Computed values

PET-OMat-S (machine-learned potential) gives La3RhAl3Sn2 in P-62m a lowest optical phonon at the zone centre (negative if imaginary) of 70.06 cm⁻¹.